Calculated properties

| Crystal | Space group | Case | Method | Remark | Result |
|---|---|---|---|---|---|
| trigonal Bi$_{2}$BaO$_{6}$ | P-31m | - | PET-OMat-S (machine-learned potential) | - | incompressibility 65 GPa |
| triclinic RuGa$_{5}$O$_{4}$ | P1 | - | r²SCAN | - | net spin moment 0.00 Bohr magnetons per atom |
| cubic Ni$_{7}$Ta | Fm-3m | - | r²SCAN-L | doubtful | spin polarization ratio near the Fermi energy -53.16 %; largest on-site spin moment 0.814 μB |
| monoclinic Zn$_{2}$Ba$_{3}$As$_{4}$ | C2/m | - | r²SCAN + SOC | The undoped crystal's own electrons and holes change the coefficient by 10 μV/K or more up to 10²⁰ per cm³ at 300 K, up to 10²⁰ at 600 K and up to 10²⁰ at 900 K, and the second set's often at heavier doping and lower temperature too. Those values, of which some even have their sign reversed, hang on the overlap, and on giving electrons and holes the same relaxation time. r2SCAN can close a real gap. HSE06 gives these bands no gap | relaxation-time-normalized conductivity at 300 K (undoped, third-highest principal value) 0.66 ×10¹⁸ per Ω m s; relaxation-time-normalized conductivity at 600 K (undoped, third-highest principal value) 0.74 ×10¹⁸ per Ω m s; relaxation-time-normalized conductivity at 900 K (undoped, third-highest principal value) 0.84 ×10¹⁸ per Ω m s |
| monoclinic MoTiGe$_{2}$Si$_{2}$ | C2 | - | r²SCAN | - | atomic volume 14.6 Å³/atom |
| tetragonal Zn$_{2}$Pt$_{2}$NiTi$_{2}$Mg | P-4m2 | - | r²SCAN | metallic, and in good metals electrons carry most of the heat | ratio of bulk to shear moduli (K/G) 3.11; speed of longitudinal sound waves 4.74 km s⁻¹; v$_{t}$ 2.25 km s⁻¹; Debye velocity 2.53 km s⁻¹; characteristic Debye temperature Θ 308 K; minimum lattice contribution to the thermal conductivity 0.86 W/m-K |
| Y2AlF9 | P-3m1 | - | r²SCAN | - | energy separation between the two highest valence bands 0.00 eV |
| patronite VS4 | C2/c | (11-1) surface, ending in 2 S over S, from the bulk band edges | r²SCAN+rVV10 | - | VBM depth below vacuum 5.24 eV |